DFT results

## Cd4Ag [I4/m]
PBEsol results
density of states within about 0.4 eV of the Fermi level: 0.325 states/eV per atom

## Zr8Rh [I4/mmm, tetragonal]
HSE12s results
density of states within about 0.4 eV of the Fermi level: 1.224 states/eV per atom

## Al2Co2Ni2CuAg [Cmmm, orthorhombic]
r²SCAN results
density of states within about 0.4 eV of the Fermi level: 0.632 states/eV per atom
spin polarisation near the Fermi level: -49.00 %
largest spin moment on one atom: 1.270 μB

## BaMgAg [P4/nmm, tetragonal], neutral magnesium vacancy, 24-atom supercell
HSE06 results
density of states within about 0.4 eV of the Fermi level: 0.637 states/eV per atom

## Ba3Au2Zn2P4 [P-3m1]
r²SCAN results
density of states within about 0.4 eV of the Fermi level: 0.147 states/eV per atom

## rock-salt LuS [Fm-3m], Cl substituting for S, 25% Cl
optB88-vdW results
density of states within about 0.4 eV of the Fermi level: 0.477 states/eV per atom

## Zr3FeAl3Si2 [P31m, trigonal], neutral silicon vacancy, 27-atom supercell
r²SCAN results
density of states within about 0.4 eV of the Fermi level: 0.544 states/eV per atom

## TaAu [P4/nmm, tetragonal], (2,2) superlattice
r²SCAN results
density of states within about 0.4 eV of the Fermi level: 0.817 states/eV per atom
Drude plasma energy (mean over directions): 4.578 eV
Drude plasma energy (in the basal plane): 5.213 eV
Drude plasma energy (along c): 2.920 eV
resistivity times mean free path, ρλ (mean over directions): 9.089 10⁻¹⁶ Ω m²
resistivity times mean free path, ρλ (in the basal plane): 7.288 10⁻¹⁶ Ω m²

## Ag4CuAu3Sb4 [I-42m]
MS-B86bl results
density of states within about 0.4 eV of the Fermi level: 0.295 states/eV per atom

## VSnGe [P3212]
BLYP results
density of states within about 0.4 eV of the Fermi level: 0.649 states/eV per atom
spin polarisation near the Fermi level: 7.20 %
largest spin moment on one atom: 0.323 μB

## Zr3O [P-31c, trigonal]
vdW-DF3-opt1 results
density of states within about 0.4 eV of the Fermi level: 0.573 states/eV per atom

## Sr3Zn3Cd2InGa6 [C2, monoclinic]
SOGGA11 results
density of states within about 0.4 eV of the Fermi level: 0.330 states/eV per atom

## Ga2InNAs2 [P3m1, trigonal]
PBEsol results
density of states within about 0.4 eV of the Fermi level: 0.157 states/eV per atom

## Nb6PtAg [Pm-3]
HSE06 results
density of states within about 0.4 eV of the Fermi level: 0.842 states/eV per atom

## CuMoO4-III [P-1], Sb substituting for Cu, 1 in 4
PBEsol results
remark: not the ground state
density of states within about 0.4 eV of the Fermi level: 0.301 states/eV per atom
net spin moment of the cell: 0.000 μB
largest spin moment on one atom: 0.000 μB

## BaSrMg4Ag6 [P6/mmm, hexagonal]
HISS results
density of states within about 0.4 eV of the Fermi level: 0.390 states/eV per atom